Calculated properties

We ran PBEsol on GdCoPbSi2 (space group Ama2) and found that its unit-cell volume (20 atoms) is 367.1 Å³ and its volume per atom is 18.35 Å³.